Computed values

Calculations on Pt5Pd2Co2 (space group P-1, no. 2) with DFT-r2SCAN yield a magnitude of the Co spin magnetic moment with spin-orbit coupling of 2.28 Bohr magnetons, a magnitude of the Pd spin magnetic moment with spin-orbit coupling of 0.29 Bohr magnetons, a magnitude of the Pt spin magnetic moment with spin-orbit coupling of 0.35 Bohr magnetons and a total spin magnetic moment with spin-orbit coupling of 6.62 μB per formula unit. Calculations on N on S's site in BiCuPtS3 (space group P212121) (site 4a at 0.24 0.13 0.91, in the growth that favours it most) with r2SCAN with HSE06 band edges yield a formation energy with the Fermi level at midgap of 2.98 eV. Calculations on MoHf3N4 (space group I4/mmm, no. 139) with DFT-r2SCAN yield a mass density of 12.66 g cm⁻³, a mean nearest-neighbour (NN) spacing of 2.210 angstrom, a lattice parameter a of 4.498 angstrom, a c-axis lattice parameter of 8.913 angstrom and a mean bond length between the Mo site and its 6 nearest neighbours of 2.261 angstrom. Calculations on Cd6S5Se (space group C222) with DFT (LDA) (remark: doubtful: it includes the strain energy of another functional's geometry) yield an E_form of -0.64 eV atom⁻¹.